Calculated properties

crystal; symmetry; system; theory; d_max from H to its first coordination shell [Å]; volume strain εV [%]
monoclinic C2H6Cl2SO; #4; 2 GPa; r2SCAN+D3(BJ); 1.089; -12.30
C12H8AgN5O3; C2; at 1 GPa; r2SCAN+D3(BJ); 1.082; -5.660